[MACE-MPA-0 (machine-learned potential)] MgScRhPt in P4/nmm: energy relative to the ordered F-43m structure = 1.458 meV atom⁻¹